Calculated properties

compound & symmetry & theory & volume of the unit cell [Å³] & number of formula units Z \\
\hline
Ti3Se4 & C2/m, no. 12 & r²SCAN & 285.9 & 2 \\